DFT results

Formula & Symmetry & Theory & Result \\
\hline
HfZrGe2O8 & I-4 & PBE & conventional cell volume 255.6 Å³; number of formula units Z 2 \\
CrMgO₄ & Cmcm & PBEsol & volume of the conventional unit cell (Z = 4) 290.1 Å³ \\
Pd₃Ca₂As & R3̄m & r2SCAN & volume of the unit cell (hexagonal axes, 18 atoms) 337.9 Å³; volume per atom 18.77 Å³ \\
K2CdSnO4 & I-4 & vdW-DF3-opt2 & conventional cell volume (Z = 2) 285.7 Å³; volume per atom 17.85 Å³ \\
NeSF₆ & Cmcm & r²SCAN+rVV10 & unit cell volume 418.6 Å³; number of atoms in the cell 32 \\
In₂Ra₃O₅Cl₂ & I4/mmm & r²SCAN+rVV10 & volume of the unit cell 470.2 Å³; number of atoms in the cell 24 \\
Mn₅SbAs₄ & Immm & HSE06 & volume of the conventional unit cell 388.4 Å³; number of atoms in the cell 20 \\
VTi₆C₂N₅ & R3m & PET-OMat-S (machine-learned potential) & unit cell volume (hexagonal axes, Z = 3) 405.6 Å³ \\
HfSe₂ & P2₁/c & PBEsol & unit cell volume (Z = 4) 268.1 Å³ \\
CaSrS₄ & P2/c & SOGGA & unit cell volume (12 atoms) 282.5 Å³ \\
La₄N₃H₃ & P2/m & PBEsol & cell volume V 167.2 Å³; number of atoms in the cell 10 \\
Nb4NiSi & P4/mcc & r²SCAN+rVV10 & cell volume (Z = 2) 190.0 Å³; volume per atom 15.83 Å³ \\
FeYO₃ & R3̄c & LDA & unit cell volume (hexagonal axes) 294.0 Å³; number of formula units Z 6; volume per atom 9.801 Å³ \\
MoCdN₂ & P6₃mc & LDA & unit cell volume 91.91 Å³; number of formula units Z 2 \\
PtTiSe₄ & P3̄m1 & PBE+D3(BJ) & unit-cell volume 124.1 Å³; number of formula units Z 1 \\
ZnCdO₂ & I4₁/amd & optB88-vdW & volume of the unit cell 187.4 Å³; number of formula units Z 4 \\
W2ReS6O3 & Cmmm & PBEsol & unit cell volume 535.1 Å³; number of atoms in the cell 24; volume per atom 22.30 Å³ \\
Cu₂Ge & I4/mmm & r2SCAN & volume of the conventional unit cell 79.08 Å³; number of formula units Z 2 \\
VMn₂Te₅ & C2/m & r²SCAN+rVV10 & conventional cell volume (32 atoms) 823.4 Å³; volume per atom 25.73 Å³ \\
C₈O₁₅Te & R3 & r2SCAN & unit cell volume (hexagonal axes) 1410 Å³; number of atoms in the cell 72; volume per atom 19.58 Å³ \\
NiZr₂ & I4/mcm & PBEsol & unit cell volume (Z = 4) 211.9 Å³ \\
ZnYNS & R3̄m & rVV10 & volume of the conventional unit cell (hexagonal axes, 24 atoms) 433.4 Å³ \\
Zn₂Hg₂CdTe₅ & Imm2 & r2SCAN & conventional cell volume 650.0 Å³; number of atoms in the cell 20; volume per atom 32.50 Å³ \\
Ti₃Li₅O₈ & R3̄m & r²SCAN+U & cell volume (hexagonal axes) 426.2 Å³; number of formula units Z 3; volume per atom 8.880 Å³ \\
NiTi4S8 & C2/m & r2SCAN & conventional cell volume (26 atoms) 458.9 Å³ \\
Ga₄Ta & F4̄3m & r2SCAN & unit-cell volume 1406 Å³; number of formula units Z 16; volume per atom 17.57 Å³ \\
VTaC₂ & P3̄m1 & PBEsol & unit cell volume (4 atoms) 41.50 Å³ \\
Au₂YO₄ & I4₁/a & r2SCAN & volume of the unit cell 361.2 Å³; number of formula units Z 4; volume per atom 12.90 Å³ \\
AlBP₂ & P6̄m2 & LDA & conventional cell volume 77.98 Å³; number of formula units Z 1 \\
D022 TiAl3 & I4/mmm & PET-MAD-S 1.6 (machine-learned potential) & unit cell volume 125.2 Å³; number of atoms in the cell 8 \\
SnIr₄Sb₃ & Pmmn & r2SCAN & unit cell volume (16 atoms) 311.7 Å³ \\
Cu2HgSnSe4 & Fmm2 & r2SCAN & unit cell volume (Z = 4) 790.9 Å³; volume per atom 24.72 Å³ \\